Calculated properties

r2SCAN gives TaOsIr [Pnma] a formation energy from the elements of -0.47 eV atom⁻¹.
r2SCAN predicts that Ca4GaSn [C2/c] has a formation energy from the elements of -0.53 eV atom⁻¹.
BEEF-vdW predicts that Ru4CoNi3 [Imm2] (remark: doubtful: it includes the strain energy of another functional's geometry) has a formation energy from the elements of 0.18 eV atom⁻¹.
PET-OMat-S (machine-learned potential) gives Ca3Mg2Ag [P4/mmm] a formation energy from the elements of -0.15 eV atom⁻¹.
r2SCAN gives Hf3Pd2AuAl3 [P-62m] a formation energy from the elements of -0.68 eV atom⁻¹.
BEEF-vdW predicts that PtTa2S4Se2 [C2/m] has a formation energy from the elements of -0.82 eV atom⁻¹.
r2SCAN+rVV10 gives Rb3Pu3VS8 [R-3m] a formation energy from the elements of -1.75 eV atom⁻¹.
PBEsol gives Mg6Ga2N [Fm-3m] a formation energy from the elements of -0.28 eV atom⁻¹.
PBE+U gives K3ScCo2O6 [Pnnm] a formation energy from the elements of -2.02 eV atom⁻¹.
PBEsol predicts that ErGeS [P4/nmm] has a formation energy from the elements of -1.36 eV atom⁻¹.
PBEsol gives Ta4MoC4 [I4/m] a formation energy from the elements of -0.63 eV atom⁻¹.
r2SCAN gives ZrCoIrGa [F-43m] a formation energy from the elements of -0.66 eV atom⁻¹.